Calculated properties

Crystal  Symmetry  System  Functional  Remark  Result  experiment
Hg2GeSiP4  I-4  -  r²SCAN  -  powder d 158 pm/V; largest d with pump and harmonic polarised alike 216 pm/V; Miller ratio 0.090 pm/V  -
Pd9Rh3Ta4  P-6m2, no. 187  -  r²SCAN  -  mean interband ε2 from 800 to 2500 nm 25  -
HfK2O6W  Fm-3m, no. 225  -  r²SCAN  doubtful  mean electron mass 0.50 electron masses  -
Cd4Se5Zn  R3m, no. 160  Se vacancy (V_Se), Wyckoff position 3a (0, 0, 0.45)  HSE06  further charges may be stable  transition level above valence band (+2/0) 1.33 eV; transition level below conduction band (+2/0) 0.24 eV  -
Ni3Pt  I4/mmm, no. 139  -  r²SCAN  -  magnetisation 0.68 T; spin polarisation at Fermi level -80 %  Ni0.75Pt0.25 (alloy): saturation moment per atom 0.44 μB
Bi5Ga3In2  I-4m2, no. 119  -  PBEsol  -  volume 34.2 Å³ per atom  -
CrMoN2  Cm, no. 8  lattice fixed to that of CrNbN2  HSE06  -  largest spin moment on one atom 3.072 μB  -
FeSi4P4  P1  electrons  HSE06 + SOC  -  Seebeck coefficient at 900 K (doping 1e+18 per cm³) -650 μV/K; Seebeck coefficient at 900 K (doping 1e+19 per cm³) -452 μV/K; Seebeck coefficient at 900 K (doping 1e+20 per cm³) -262 μV/K; Seebeck coefficient at 900 K (doping 1e+21 per cm³) -109 μV/K  -
CSe3Zr3  P21/m, no. 11  -  r²SCAN  -  interband ε2 (3 eV) 8.5; interband ε2 (5 eV) 9.3  -
Ba2BiCa2SbSe  I4mm, no. 107  -  r2SCAN+rVV10  -  shear modulus 22.4 GPa; Young's modulus 55.5 GPa; Poisson ratio 0.24; density 4.88 g/cm³; hydrostatic bulk modulus 35.4 GPa; universal anisotropy index 1.1  -
InS3Y  Pnma, no. 62  -  r²SCAN  -  volume 21.1 Å³ per atom  -
film of Mg3La on hafnium oxide  -  -  r2SCAN with HSE06 band edges  a learned potential made the glass; doubtful  hole barrier 4.65 eV  -
BeMgSe2  I-42d, no. 122  -  PBEsol  -  lowest optical phonon at the zone centre (negative if imaginary) 90.16 cm⁻¹; mean electronic relative permittivity 5.526; long-wavelength refractive index (mean over directions) 2.351; birefringence (extraordinary less ordinary index) -0.010  -
Cs2LiAlH6  P-3m1  -  r²SCAN  -  field gradient Vzz (Cs) 4.13 ×10²¹ V/m²; field gradient's asymmetry (Cs) 0.00; quadrupole coupling size (Cs) 0.343 MHz; highest NQR line (Cs) 0.073 MHz; field gradient Vzz (Li) 0.00 ×10²¹ V/m²; field gradient Vzz (Al) -0.72 ×10²¹ V/m²  -
Ru3Sc3SiSn2  P-62m, no. 189  -  r²SCAN  metallic, and in good metals electrons carry most of the heat  bulk over shear modulus 2.04; longitudinal sound speed 5.46 km/s; transverse sound speed 2.97 km/s; mean sound speed 3.31 km/s; Debye temperature 380 K; minimum lattice thermal conductivity 0.94 W/(m K)  -
orthorhombic TlAgTe(001)/trigonal hafnium disulfide (0001)  -  -  r2SCAN+rVV10  -  work of separation 0.28 J/m²; shortest distance across 3.20 Å; interface dipole -0.93 eV  -